{"formula": "Pr4As3 (310)", "sg": "I-43d, no. 220", "xc": "r2SCAN+rVV10", "surface energy per unit area [J/m^2]": 1.20}
{"formula": "Ag7Pd2 (10-10)", "sg": "P-31m, no. 162", "case": "t_film = 17.0 Å", "xc": "DFT (PBEsol)", "surface energy per unit area [J/m^2]": 1.38}
{"formula": "Bi3In3Sr2 (001)", "sg": "Pmmm, no. 47", "case": "top layer a half-occupied layer of InBi, then In", "xc": "r2SCAN+rVV10", "surface energy per unit area [J/m^2]": 0.72}
{"formula": "Na2CsF3 (010)", "sg": "Immm, no. 71", "case": "t_film = 9.1 Å", "xc": "r2SCAN meta-GGA", "surface energy per unit area [J/m^2]": 0.34}
{"formula": "CdSnSb2", "sg": "P-4m2", "case": "(001) surface", "xc": "r2SCAN+rVV10", "surface energy per unit area [J/m^2]": 0.44}
{"formula": "half-Heusler PtTiGe (331)", "sg": "F-43m, no. 216", "xc": "r2SCAN meta-GGA", "remark": "may be polar", "surface energy per unit area [J/m^2]": 2.09}
{"formula": "BiBeO5P (10-2)", "sg": "P2_1/c, no. 14", "xc": "r2SCAN meta-GGA", "surface energy per unit area [J/m^2]": 0.40}
{"formula": "InAgS2 (100)", "sg": "Fd-3m, no. 227", "xc": "r2SCAN meta-GGA", "surface energy per unit area [J/m^2]": 0.39}
{"formula": "Mn3Fe9Rh", "sg": "P1", "case": "(01-1) surface", "xc": "r2SCAN meta-GGA", "surface energy per unit area [J/m^2]": 2.33}
{"formula": "BeCN2 (111)", "sg": "Cc, no. 9", "xc": "r2SCAN meta-GGA", "remark": "may be polar", "surface energy per unit area [J/m^2]": 1.51}
{"formula": "Hf3NbAl2", "sg": "P-3m1", "case": "(11-20) surface, 9.5 Å film", "xc": "SCAN+rVV10", "remark": "doubtful: it includes the strain energy of another functional's geometry", "surface energy per unit area [J/m^2]": 2.16}
{"formula": "Co4KTe4 (001)", "sg": "Amm2, no. 38", "xc": "r2SCAN meta-GGA", "surface energy per unit area [J/m^2]": 0.15}